| formula | space group | functional | remark | result |
|---|---|---|---|---|
| Al6MoWCo4 | I4/mmm | r²SCAN | - | cell volume V 302.9 Å³; number of atoms in the cell 24 |
| NbMoN2 | P63/mmc | r²SCAN | - | cell volume V 84.02 Å³; number of atoms in the cell 8; volume per atom 10.50 Å³ |
| Sr4O3 | Cmmm | r²SCAN | - | unit cell volume 294.1 Å³; number of atoms in the cell 14 |
| TaCoIr | Cmmm | r²SCAN | - | unit cell volume (Z = 4) 167.0 Å³ |
| SbF3 | Ama2 | r²SCAN-L | - | cell volume (Z = 4) 265.8 Å³; volume per atom 16.61 Å³ |
| Ba3In3Ga2 | P63/mmc | r²SCAN | - | cell volume 505.8 Å³; number of atoms in the cell 16 |
| CoRh2NiAl4 | I4mm | GGA-PBEsol | - | unit cell volume 198.9 Å³; number of atoms in the cell 16; volume per atom 12.43 Å³ |
| YSc2Au | Cmcm | r²SCAN | - | unit cell volume (Z = 4) 394.6 Å³ |
| Lu3PS3 | Pmmm | r²SCAN | - | volume of the unit cell 160.7 Å³; number of atoms in the cell 7; volume per atom 22.96 Å³ |
| Ba3Rh6Zn2Cd | C2/m | r²SCAN | - | volume of the unit cell (24 atoms) 581.0 Å³ |
| Mg2ZrFeRh4 | P4/mmm | GGA-PBEsol | - | unit cell volume 118.3 Å³; number of atoms in the cell 8 |
| ThN2 | C2/c | r²SCAN | - | unit cell volume (Z = 4) 171.8 Å³; volume per atom 14.32 Å³ |
| Pt4Si3P2S3 | R3 | HSE06 | - | unit cell volume (hexagonal axes, 36 atoms) 571.7 Å³; volume per atom 15.88 Å³ |
| FeCo2PtN | P4/mmm | HSE06 | - | unit cell volume 57.57 Å³; number of atoms in the cell 5 |
| TiSiO4 | Cmmm | rigid-ion Morse (force field) | - | unit cell volume 112.4 Å³; number of formula units Z 2 |
| In5Ga3As8 | C2/m | r²SCAN+SOC | - | unit cell volume 685.7 Å³; number of formula units Z 2 |
| LaBiAl2O6 | P-3m1 | MACE-MPA-0 (machine-learned potential) | - | volume of the conventional unit cell (10 atoms) 133.9 Å³ |
| PtVGeSi | Pm | PET-OMat-S (machine-learned potential) | - | volume of the unit cell (8 atoms) 122.6 Å³ |
| Se | P3121 | r²SCAN+D3(BJ) | doubtful: it relaxed to a cell whose proportions differ from the given one's by over 8% | volume of the conventional unit cell (3 atoms) 81.05 Å³ |
| KNaBa2S3 | R3m | r²SCAN+rVV10 | - | cell volume (hexagonal axes) 650.2 Å³; number of atoms in the cell 21; volume per atom 30.96 Å³ |
| LaMn2Al2C | P4/mmm | r²SCAN | doubtful: the run may have ended in a false, metastable or unconverged electronic or spin state | cell volume (Z = 1) 92.29 Å³; volume per atom 15.38 Å³ |
| Ge3Si2 | R-3m | r²SCAN | - | unit cell volume (hexagonal axes) 648.3 Å³; number of atoms in the cell 30 |
| Ta3WC3 | R3m | GGA-PBEsol | - | unit-cell volume (hexagonal axes, Z = 3) 249.2 Å³ |
| Ti2Te | I4/mmm | r²SCAN | - | volume of the conventional unit cell (Z = 2) 109.5 Å³; volume per atom 18.24 Å³ |